DFT results

- Ga6N5P in Cm, #8, neutral gallium vacancy defect (Vac_Ga) (site 2 of 6), 24-atom supercell, elemental reference states: PBEsol defect formation enthalpy ΔHf 6.10 eV